DFT results

With HISS, we obtain for monoclinic intermetallic Mo2W3Al (Cm) a D(E) averaged from about 0.4 eV below to about 0.4 eV above E_F of 0.368 states/eV per atom and an alloy formation enthalpy from the C2/m parent compounds Mo5Al and W5Al of -22.22 meV per atom.
Calculations on Al-site Ni (next to 6 Al and 6 Zn) in trigonal intermetallic Zn2Al3 (P-3m1) (1 out of 21) with LDA yield a D(E) averaged from about 0.4 eV below to about 0.4 eV above E_F of 0.400 states/eV per atom.
Calculations on monoclinic cesium nickel rhodium sulfide Cs2NiRhS4 (P2/c) with r2SCAN+rVV10 yield a D(E) averaged from about 0.4 eV below to about 0.4 eV above E_F of 0.283 states/eV per atom, a degree of spin polarisation around E_F of 91.44 % and a largest local magnetic moment (spin contribution) of 0.954 μ_B.
With LAK, we obtain for C-site S (next to 4 Si) in trigonal GeSi5C2 (P3m1) (1 out of 8) (remark: doubtful: the cell, or its vacuum, may be too small for this result) a D(E) averaged from about 0.4 eV below to about 0.4 eV above E_F of 0.087 states/eV per atom.